C₁₀H₆BrN₃S in P1̄ / r²SCAN+rVV10 / 2p orbital population per C atom (occupied states): 2.8 / centroid of the occupied C 2p PDOS (E_VBM = 0): -5.27 eV / 1s orbital population per H atom (occupied states): 0.7 / centroid of the occupied H 1s PDOS (E_VBM = 0): -6.44 eV / 2p orbital population per N atom (occupied states): 3.1 / centroid of the occupied N 2p PDOS (E_VBM = 0): -5.29 eV
BiCoS in P2₁3 / r2SCAN / 3p orbital population per S atom (occupied states): 4.6 / centroid of the occupied S 3p PDOS (E_VBM = 0): -4.27 eV
Ba₃FeO₅ in Pnma / r²SCAN+U / 5p orbital population per Ba atom (occupied states): 5.9 / centroid of the occupied Ba 5p PDOS (E_VBM = 0): -11.38 eV / 3d orbital population per Fe atom (occupied states): 5.8 / centroid of the occupied Fe 3d PDOS (E_VBM = 0): -5.40 eV / 2p orbital population per O atom (occupied states): 5.2 / centroid of the occupied O 2p PDOS (E_VBM = 0): -2.32 eV
Ti₅NbSb₂ in P4̄m2 / r2SCAN / 3d orbital population per Ti atom (occupied states): 3.0 / Ti 3d-band center vs. EF (occupied states): -1.42 eV / 4d orbital population per Nb atom (occupied states): 4.6 / Nb 4d-band center vs. EF (occupied states): -1.75 eV / 5s orbital population per Sb atom (occupied states): 1.5 / Sb 5s-band center vs. EF (occupied states): -10.66 eV
TlPb2NpBr8 in P2/m / r²SCAN+U / 6s orbital population per Tl atom (occupied states): 2.0 / centroid of the occupied Tl 6s PDOS (E_VBM = 0): -3.78 eV / 6p orbital population per Tl atom (occupied states): 0.8 / 6s orbital population per Pb atom (occupied states): 2.0 / centroid of the occupied Pb 6s PDOS (E_VBM = 0): -7.26 eV / 6p orbital population per Pb atom (occupied states): 1.3
potassium fluoroboratoberyllate (KBe₂(BO₃)F₂) in R3̄c / r2SCAN / 2p orbital population per F atom (occupied states): 5.7 / centroid of the occupied F 2p PDOS (E_VBM = 0): -1.74 eV
Ba₂LaTaO₆ in R3̄ / r2SCAN / 5p orbital population per Ba atom (occupied states): 5.9 / centroid of the occupied Ba 5p PDOS (E_VBM = 0): -10.71 eV / 5d orbital population per La atom (occupied states): 1.3 / centroid of the occupied La 5d PDOS (E_VBM = 0): -2.17 eV / 4f orbital population per La atom (occupied states): 0.3 / centroid of the occupied La 4f PDOS (E_VBM = 0): -1.13 eV
Ag₂AuZn₂ in C2/m / r2SCAN / 4d orbital population per Ag atom (occupied states): 9.9 / Ag 4d-band center vs. EF (occupied states): -5.10 eV / 5d orbital population per Au atom (occupied states): 9.8 / Au 5d-band center vs. EF (occupied states): -4.92 eV / 3d orbital population per Zn atom (occupied states): 10 / Zn 3d-band center vs. EF (occupied states): -7.80 eV
Ti5Ni4Ir in P4/mmm / r2SCAN / 3d orbital population per Ti atom (occupied states): 2.9 / Ti 3d-band center vs. EF (occupied states): -2.40 eV / 3d orbital population per Ni atom (occupied states): 8.8 / Ni 3d-band center vs. EF (occupied states): -2.49 eV / 5d orbital population per Ir atom (occupied states): 7.9 / Ir 5d-band center vs. EF (occupied states): -4.08 eV
NaMnPaS4 in Imma / r2SCAN / 3d orbital population per Mn atom (occupied states): 5.3 / centroid of the occupied Mn 3d PDOS (E_VBM = 0): -2.71 eV / 6d orbital population per Pa atom (occupied states): 2.7 / 5f orbital population per Pa atom (occupied states): 1.7 / centroid of the occupied Pa 5f PDOS (E_VBM = 0): -1.88 eV / 3p orbital population per S atom (occupied states): 4.7
tantalum iridium tetratelluride (TaIrTe₄) in Cm / r²SCAN+rVV10 / 5d orbital population per Ir atom (occupied states): 8.0 / Ir 5d-band center vs. EF (occupied states): -3.55 eV / 5d orbital population per Ta atom (occupied states): 4.0 / Ta 5d-band center vs. EF (occupied states): -3.12 eV / 5s orbital population per Te atom (occupied states): 1.8 / Te 5s-band center vs. EF (occupied states): -11.78 eV
LaSc5Al4 in P4/mmm / r2SCAN / 5d orbital population per La atom (occupied states): 2.6 / La 5d-band center vs. EF (occupied states): -1.08 eV / 4f orbital population per La atom (occupied states): 0.1 / La 4f-band center vs. EF (occupied states): -0.58 eV / 3d orbital population per Sc atom (occupied states): 1.9 / Sc 3d-band center vs. EF (occupied states): -1.65 eV